First-principles data

compound & symmetry & method & result \\
\hline
rhombohedral Ta$_{2}$NbMo$_{3}$ & R$\bar{3}$m & PBEsol+DMFT & Sommerfeld constant 9.906 mJ/(mol K²) \\
La2FeNi3As4 & P-4m2 & r2SCAN & energy of cohesion 4.66 eV per atom; electronic density of states at the Fermi level N(E$_{F}$) 0.53 per eV per atom; γ$_{bare}$ 12.6 mJ/(mol K²); mass density 7.77 g/cm3 \\